Computed values

At the HSE06 with spin-orbit coupling level, Ag2HgI4 (I-4) shows a HSE06 Rashba coefficient α_R at the VBM of 0.06 eV Å, a HSE06 overall share of conduction-band-edge spins along a single axis of 50 %, a direct–fundamental bandgap difference ΔE_g in HSE06 with SOC of 0.00 eV and a valley splitting Δ_v of the valence band edge at the HSE06 level of 0.000 meV.

At the HSE06 with spin-orbit coupling level, AlHTe2 (Pm) shows a HSE06 Rashba coefficient α_R at the VBM of 0.42 eV Å, a HSE06 overall share of conduction-band-edge spins along a single axis of 100 %, a direct–fundamental bandgap difference ΔE_g in HSE06 with SOC of 0.05 eV, an overall single-axis fraction of the VBM spin texture (HSE06) of 74 % and a valley splitting Δ_v of the valence band edge at the HSE06 level of 0.000 meV.